Calculated properties

HSE06+SOC gives tetragonal Ag$_{2}$HgGeS$_{4}$ in I$\bar{4}$2m an undoped Seebeck coefficient at 900 K of -488 μV/K.